Crystal	Symmetry	Case	Functional	Remark	Result
base-centered orthorhombic (BCO) nitinol	-	isolated Al solute atom	r2SCAN	it replaces Ti	heat of solution at saturation 0.70 eV; change of volume -2.1 Å³ per solute atom
ZrCu4Ag	No. 216	isolated Sb solute atom	r2SCAN	it replaces Ag	heat of solution at saturation 0.71 eV; change of volume 4.8 Å³ per solute atom
MnGaGe	No. 129	dilute substitutional B on the Ge site	r2SCAN	-	heat of solution at saturation 2.09 eV; change of volume -12.1 Å³ per solute atom
eta-AuSn4	Ccce	dilute Ru solute	r2SCAN	it replaces Au	heat of solution at saturation -0.30 eV; change of volume -12.8 Å³ per solute atom
L10 iron platinum	No. 123	isolated Nb solute atom	r2SCAN	it replaces Fe	heat of solution at saturation 0.13 eV; change of volume 4.6 Å³ per solute atom; solute moment -0.5 μB
famatinite-type Cu3AsSe4	-	isolated Mn solute atom	r2SCAN	it replaces As	heat of solution at saturation 0.17 eV; change of volume -4.1 Å³ per solute atom; solute moment 3.9 μB
tetragonal tungsten disilicide	No. 139	isolated Co solute atom	r2SCAN	it replaces W	heat of solution at saturation 1.96 eV; change of volume -2.7 Å³ per solute atom; solute moment 1.4 μB
1T-titanium diselenide	-	isolated Si solute atom	r2SCAN+rVV10	it replaces Ti	heat of solution at saturation 0.78 eV; change of volume 0.8 Å³ per solute atom
CaAu3Ga	No. 205	isolated Al solute atom	r2SCAN	it replaces Ga	heat of solution at saturation 0.03 eV; change of volume -1.4 Å³ per solute atom
Ca4Ni3C5	No. 12	isolated Co solute atom	r2SCAN	it replaces Ni	heat of solution at saturation 0.13 eV; change of volume 0.6 Å³ per solute atom; solute moment 1.3 μB
CuAu-I-type platinum manganese	-	isolated Sn solute atom	r2SCAN	it replaces Mn	heat of solution at saturation 1.14 eV; change of volume 8.2 Å³ per solute atom
NbSiAs	No. 129	isolated Ga solute atom	r2SCAN	it replaces Si	heat of solution at saturation 0.25 eV; change of volume 1.9 Å³ per solute atom